Computed values

According to PBEsol+DMFT, YCo4Sn6 (space group I-42m) has an electronic heat capacity coefficient γ of 21.84 mJ/(mol K²).
At the PBEsol+DMFT level, Ti2AuC (space group P63/mmc) shows an electronic heat capacity coefficient γ of 10.716 mJ/(mol K²).
At the PBEsol+DMFT level, Nb2WHfO8 (space group Cmmm) (on the lattice of Nb2WTiO8) shows an electronic heat capacity coefficient γ of 23.15 mJ/(mol K²).
According to PBEsol+DMFT, a (100)-oriented film of Mg2Ru2Sn (thickness: approx. 10 Å, indexing: ordered cell, substitution: Zn for outermost Mg) has an electronic heat capacity coefficient γ of 23.185 mJ/(mol K²).
According to PBEsol+DMFT, Sc5CoAg4 (space group P4/mmm) has an electronic heat capacity coefficient γ of 23.90 mJ/(mol K²).
According to PBEsol+DMFT, Hf2Co (space group I4/mcm) has an electronic heat capacity coefficient γ of 8.484 mJ/(mol K²).
According to PBEsol+DMFT, Ti6Zn7 (space group R-3m) has an electronic heat capacity coefficient γ of 46.60 mJ/(mol K²).
At the PBEsol+DMFT level, TiFe4Pd (space group F-43m) (same cell size and shape as ZrFe4Pd) shows an electronic heat capacity coefficient γ of 191.94 mJ/(mol K²).
At the PBEsol+DMFT level, ScNi2InN (space group P4/mmm) shows an electronic heat capacity coefficient γ of 8.715 mJ/(mol K²).
According to PBEsol+DMFT, VCo2Zn (space group Fm-3m) has an electronic heat capacity coefficient γ of 17.904 mJ/(mol K²).
According to PBEsol+DMFT, Fe3Ru5 (space group P2/m) has an electronic heat capacity coefficient γ of 44.232 mJ/(mol K²).
According to PBEsol+DMFT, ordered W0.5Mo0.5Si1.75Ge0.25 (space group I4mm) has an electronic heat capacity coefficient γ of 0.576 mJ/(mol K²).
At the PBEsol+DMFT level, V3Si (space group Pm-3m) shows an electronic heat capacity coefficient γ of 20.276 mJ/(mol K²). In experiments on V3Si (A15, Pm-3n), the Sommerfeld coefficient is 56 mJ/(mol K²) (unirradiated, derived from upper critical field slope, Hc2 slope and resistivity).
According to PBEsol+DMFT, the Ti6Ga2As(10-10) surface (space group P-62m) (18.1 Å slab) has an electronic heat capacity coefficient γ of 28.521 mJ/(mol K²).
According to PBEsol+DMFT, 1T''-VTe2 (space group C2/m) has an electronic heat capacity coefficient γ of 8.952 mJ/(mol K²).
At the PBEsol+DMFT level, PtRhCo8 (space group P4/m) (+3% biaxial strain in the (001) plane, other dimensions held) shows an electronic heat capacity coefficient γ of 242.4 mJ/(mol K²).
At the PBEsol+DMFT level, Co2PdGeSi2 (space group P4/mmm) (under 12 GPa pressure) shows an electronic heat capacity coefficient γ of 27.546 mJ/(mol K²).
According to PBEsol+DMFT, TiTaGe (space group I4/mmm) has an electronic heat capacity coefficient γ of 4.221 mJ/(mol K²).
According to PBEsol+DMFT, Nb2CuCS2 (space group P3m1) has an electronic heat capacity coefficient γ of 4.530 mJ/(mol K²).
At the PBEsol+DMFT level, RhNi7 (space group Fm-3m) shows an electronic heat capacity coefficient γ of 123.52 mJ/(mol K²).
According to PBEsol+DMFT, the gamma-FeSi2(110) surface (9.4 Å slab) has an electronic heat capacity coefficient γ of 6.504 mJ/(mol K²).
At the PBEsol+DMFT level, VReAs (space group P4/nmm) shows an electronic heat capacity coefficient γ of 5.514 mJ/(mol K²).
According to PBEsol+DMFT, V4CrFe (space group P4/mmm) ((001) plane strained biaxially by -1%) has an electronic heat capacity coefficient γ of 11.730 mJ/(mol K²).
At the PBEsol+DMFT level, WCo8 (space group I4/mmm) shows an electronic heat capacity coefficient γ of 80.055 mJ/(mol K²).
At the PBEsol+DMFT level, VRuNiAu (space group Pmmm) shows an electronic heat capacity coefficient γ of 12.564 mJ/(mol K²).
At the PBEsol+DMFT level, V2CS2 (space group P-3m1) shows an electronic heat capacity coefficient γ of 4.375 mJ/(mol K²).
According to PBEsol+DMFT, rutile VO2 (space group P42/mnm) (under +1.2% shear between [110] and [001]) has an electronic heat capacity coefficient γ of 21.237 mJ/(mol K²).
At the PBEsol+DMFT level, Y3NbRu4 (space group P4/mmm) shows an electronic heat capacity coefficient γ of 8.384 mJ/(mol K²).
At the PBEsol+DMFT level, Ta5Pd2 (space group I4/mmm) (+0.8% biaxial strain in the (001) plane) shows an electronic heat capacity coefficient γ of 13.825 mJ/(mol K²).
According to PBEsol+DMFT, Pd3Se2 (space group R32) (at 7.5 GPa) has an electronic heat capacity coefficient γ of 4.750 mJ/(mol K²).
According to PBEsol+DMFT, Ni2S3 (space group R-3m) (under 4.5 GPa pressure) has an electronic heat capacity coefficient γ of 5.240 mJ/(mol K²).
At the PBEsol+DMFT level, D022 VPd3 (space group I4/mmm) (+4.5% shear strain between [100] and [001]) shows an electronic heat capacity coefficient γ of 15.716 mJ/(mol K²).